Computed values

When orthorhombic LiTl2Cl3 (space group Cmcm, #63) is calculated with HSE06, the calculated band-gap energy is 3.68 eV.

We ran HSE06 on cubic Ba2CaOsO6 (space group Fm-3m, #225) and found that its calculated band-gap energy is 0.79 eV.

We ran PBEsol on hexagonal Ta2MoN3 (space group P-6, #174) and found that its calculated band-gap energy is 0.00 eV.

We ran HSE06 on trigonal ordered Cs0.5Na0.5TlBeF4 (space group P3m1, #156) and found that its calculated band-gap energy is 5.70 eV.

We ran PBEsol on rhombohedral ZnBe2N2 (space group R-3m, #166) and found that its calculated band-gap energy is 0.55 eV.

We ran LDA on trigonal AuAg2Sb (space group P3m1, #156) and found that its calculated band-gap energy is 0.00 eV.

When monoclinic ordered Ba0.5Ca0.5O2 (space group C2/m, #12) is calculated with HSE06, the calculated band-gap energy is 4.10 eV.

As measured, unstrained AlP (F-43m) has a band gap of 2.45 eV (300 K, indirect). When zinc-blende AlP (space group F-43m) (-1% biaxial strain in the (001) plane) is calculated with HSE06, the calculated band-gap energy is 2.28 eV.